Computed values

NbIr₂ intermetallic (I4₁/amd, No. 141) by r²SCAN => volume of the conventional unit cell (Z = 8) 365.8 Å³, volume per atom 15.24 Å³
BaCa₃MgTe₅ (barium calcium magnesium telluride) (Cm, No. 8) by r²SCAN => volume of the conventional unit cell 670.4 Å³, number of formula units Z 2
Cs₂TlAcCl₆ (cesium thallium actinium chloride) (P2₁/c, No. 14) by r2SCAN+rVV10 => volume of the conventional unit cell 751.0 Å³, number of formula units Z 2, volume per atom 37.55 Å³
Mg₂Sn₂S₃Se (Pm, No. 6) by PBEsol => volume of the conventional unit cell 172.0 Å³, number of atoms in the cell 8
Lu₂NbPO₈ (P4̄2m, No. 111) by HSE06 => volume of the conventional unit cell 134.9 Å³, number of atoms in the cell 12
Sr₂NiFeO₆ (strontium nickel iron oxide) (P4/mmm, No. 123) by r²SCAN => volume of the conventional unit cell (10 atoms) 109.8 Å³
VSnO4 (Cmmm) by r²SCAN => volume of the conventional unit cell 131.7 Å³, number of formula units Z 2, volume per atom 10.97 Å³
Ti₃RuRh₂ intermetallic (P4/mmm, No. 123) by PBEsol => volume of the conventional unit cell 85.87 Å³, number of formula units Z 1
MgS₂ (magnesium sulfide) (Pa3̄, No. 205) by r²SCAN => volume of the conventional unit cell 226.5 Å³, number of formula units Z 4
AlNbO4 (C2/c) by PBEsol => volume of the conventional unit cell 225.3 Å³, number of formula units Z 4
MgCoGaO4 (Imma) by MACE-MPA-0 (machine-learned potential) => volume of the conventional unit cell (28 atoms) 283.9 Å³
Bi₂Sn₂S₅ (bismuth tin sulfide) (Pnma, No. 62) by r2SCAN+rVV10 => volume of the conventional unit cell (Z = 4) 900.4 Å³
TiPtSi₂ (titanium platinum silicide) (Pmc2₁, No. 26) by r²SCAN => volume of the conventional unit cell 117.6 Å³, number of formula units Z 2
TiRuNiAl intermetallic (F4̄3m, No. 216) by rMS-RPBEl => volume of the conventional unit cell (16 atoms) 213.8 Å³, volume per atom 13.37 Å³
LaAgSb2 (P4/nmm) by rev-vdW-DF2 => volume of the conventional unit cell 210.6 Å³, number of formula units Z 2, volume per atom 26.32 Å³
CoRuAs (F-43m) by PET-OMat-S (machine-learned potential) => volume of the conventional unit cell 174.1 Å³, number of atoms in the cell 12
NbCu2CoAl2 (Pmma) by HSE06 => volume of the conventional unit cell (12 atoms) 157.1 Å³, volume per atom 13.09 Å³
Cs₂InGaSe₄ (cesium indium gallium selenide) (C2, No. 5) by r²SCAN => volume of the conventional unit cell (16 atoms) 588.4 Å³, volume per atom 36.77 Å³
TiWRuCu intermetallic (P4mm, No. 99) by PET-OMat-S (machine-learned potential) => volume of the conventional unit cell 57.68 Å³, number of formula units Z 1
YHfIr intermetallic (Pnma, No. 62) by r²SCAN => volume of the conventional unit cell 264.6 Å³, number of atoms in the cell 12, volume per atom 22.05 Å³
SiSeS (I2₁2₁2₁, No. 24) by PET-OMat-S (machine-learned potential) => volume of the conventional unit cell 306.9 Å³, number of formula units Z 4
Mn3Ni (P63/mmc) by PET-OMat-S (machine-learned potential) => volume of the conventional unit cell (8 atoms) 85.52 Å³
AgMg₆GaSe₈ (silver magnesium gallium selenide) (Cm, No. 8) by HSE06 => volume of the conventional unit cell 838.7 Å³, number of atoms in the cell 32
K3AlTe3 (P21/c) by r2SCAN+rVV10 => volume of the conventional unit cell 1034 Å³, number of atoms in the cell 28, volume per atom 36.93 Å³
Pb₇Mn₂Si₆O₂₁ (R32, No. 155) by r²SCAN => volume of the conventional unit cell (hexagonal axes, 216 atoms) 3121 Å³
ZnGa₂Se₄ (zinc gallium selenide) (Fd3̄m, No. 227) by LDA => volume of the conventional unit cell (56 atoms) 1173 Å³
La₂GaI₂ (lanthanum gallium iodide) (P3̄m1, No. 164) by vdW-DF-cx => volume of the conventional unit cell 179.1 Å³, number of atoms in the cell 5
ZnCdSn₂As₄ (zinc cadmium tin arsenide) (I4̄, No. 82) by PBEsol => volume of the conventional unit cell 422.4 Å³, number of formula units Z 2
ClF5 (Cmc21) by HSE06+D3 (remark: doubtful: two programs disagree under rev-vdW-DF2) => volume of the conventional unit cell 346.2 Å³, number of atoms in the cell 24
In3AlP2As2 (Pmm2) by PET-MAD-S 1.6 (machine-learned potential) => volume of the conventional unit cell (8 atoms) 204.7 Å³
CaTaNi₆ intermetallic (P4/mmm, No. 123) by r²SCAN => volume of the conventional unit cell 102.6 Å³, number of formula units Z 1
Hf₂CN (I4₁/amd, No. 141) by WC => volume of the conventional unit cell 190.4 Å³, number of formula units Z 4, volume per atom 11.90 Å³